crystal, space group, system, method, remark, minimum stable defect charge q [e]
CaF2, Fm-3m, Na on Ca's site next to a vacancy of Ca, HSE06, Na_Ca–v_Ca(-3) may not be converged; shallow levels aren't counted, -3